First-principles data

vdW-DF3-opt1 predicts that monoclinic Ir2SeSF2 in Pm, no. 6 has a mixing enthalpy with respect to R3m IrSF and R3m IrSeF of -0.307 meV per atom.